{"formula": "Cu2MnP2O7", "sg": "C2/c, no. 15", "xc": "r²SCAN+U", "magnetic moment [μB/formula unit]": 0.00}
{"formula": "MgRh2CoC", "sg": "P4/mmm, no. 123", "xc": "DFT (LDA)", "magnetic moment [μB/formula unit]": 0.00}